Q: What does PET-OMat-S (machine-learned potential) give for the Co-Ru-Ag compound CoRuAg₁₄ in Cmmm?
A: The cell volume V (32 atoms) is 550.0 Å³.

Task: estimate the r2SCAN+rVV10 result for barium hydride (BaH₂) in P6₃/mmc.
Answer: cell volume V (Z = 2) 100.1 Å³

Q: What does DFT-PBEsol give for Nb2Au in I4/mcm?
A: The cell volume V is 214.7 Å³ and the number of atoms in the cell is 12.

Task: estimate the r2SCAN+rVV10 result for TiO(CO₃) in P2₁2₁2₁.
Answer: cell volume V (Z = 4) 270.0 Å³